- V3CoRh6 (space group No. 11): DFT-r2SCAN total magnetic moment per atom 0.01 μB per atom
- UNTe (space group No. 129): DFT (LDA) (remark: doubtful: it relaxed to a cell whose proportions differ from the given one's by over 8%) total magnetic moment per atom 0.32 μB per atom
- FePtPdNi (space group No. 160): DFT-HSE06 total magnetic moment per atom 1.20 μB per atom
- NaPbFeO4 (space group No. 26): r²SCAN+U total magnetic moment per atom 0.00 μB per atom
- AgZn2WO6 (space group No. 12): DFT-r2SCAN total magnetic moment per atom 0.00 μB per atom
- ordered ZnTe0.5S0.5 (space group No. 115): r²SCAN+rVV10 total magnetic moment per atom 0.00 μB per atom
- trirutile NiSb2O6: r²SCAN+U total magnetic moment per atom 0.00 μB per atom
- cubic Mn3Ga (space group Fm-3m), at 1.5 GPa: DFT (LDA) total magnetic moment per atom 0.03 μB per atom; vs experiment: Mn3Ga (cubic D0_3, Fm-3m): saturation moment per atom = 0.133 μB (film, 300 K, on V-buffered MgO, possible atomic disorder)
- LiTl4Np3Te8 (space group No. 166): r²SCAN+rVV10 total magnetic moment per atom 0.64 μB per atom
- CrAsO4 (space group No. 65): r²SCAN+U total magnetic moment per atom 0.00 μB per atom
- CuMoTe2S6 (space group Pca21): r²SCAN+rVV10 total magnetic moment per atom 0.00 μB per atom
- HoPo (space group No. 139): MS-PBEl total magnetic moment per atom 0.00 μB per atom
- Ti4SnTe (space group I4mm): r²SCAN+rVV10 (remark: the magnetic order is undecided) total magnetic moment per atom 0.25 μB per atom
- Pa3C4 (space group I-43d): DFT-r2SCAN total magnetic moment per atom 0.00 μB per atom
- Cu4As6N12O (space group I-43m), at 6 GPa: DFT-HSE06 total magnetic moment per atom 0.17 μB per atom
- Fe2HfSi (space group Cmcm): DFT-r2SCAN total magnetic moment per atom 0.00 μB per atom
- Ti6AlBi (space group No. 38): DFT-r2SCAN total magnetic moment per atom 0.00 μB per atom
- Co3SiH (space group No. 221): DFT-r2SCAN total magnetic moment per atom 0.00 μB per atom
- Bi2FeHfO6 (space group P21/c): r²SCAN+U total magnetic moment per atom 0.00 μB per atom
- Ca2FeMo3O12 (space group No. 88): DFT-r2SCAN total magnetic moment per atom 0.00 μB per atom
- CsAlSiO4 (space group Pna21): DFT-HSE06 total magnetic moment per atom 0.00 μB per atom
- Na3Y2MnSe6 (space group C2/m): DFT-r2SCAN total magnetic moment per atom 0.33 μB per atom
- MgRuTeO6 (space group No. 102): DFT-r2SCAN total magnetic moment per atom 0.00 μB per atom
- Y4Hf5N10 (space group Cm): DFT-r2SCAN total magnetic moment per atom 0.00 μB per atom
- inverse spinel CuFe2O4 (space group No. 74): PBE+D3 (remark: D3 may have made this false) total magnetic moment per atom 0.14 μB per atom; vs experiment: CuFe2O4 (inverse spinel): saturation moment per atom = 0.186 μB (0 K)
- half-Heusler TiCoSn: AM05 total magnetic moment per atom 0.00 μB per atom; vs experiment: saturation moment per atom = 0.119 μB (C1_b half-Heusler)
- LuFeB4 (space group No. 55): DFT-r2SCAN total magnetic moment per atom 0.00 μB per atom
- CsCl-type RuSi: DFT-r2SCAN total magnetic moment per atom 0.00 μB per atom
- Ni5B2 (space group No. 15): DFT-r2SCAN total magnetic moment per atom 0.00 μB per atom
- Mn2Sn2O5 (space group No. 194): r²SCAN+U+rVV10 total magnetic moment per atom 0.00 μB per atom
- Ba4HgIn (space group No. 123): DFT-r2SCAN total magnetic moment per atom 0.04 μB per atom
- Cu6Ni2Al3GeS12 (space group No. 82): DFT-r2SCAN total magnetic moment per atom 0.00 μB per atom